CuMoF6 in R-3; PBEsol; lowest ω_opt(Γ) (< 0 if imaginary): 95.03 cm-1
rhombohedral Ag3LaS3 in R-3; r2SCAN; conduction-band effective mass: 0.30 m_0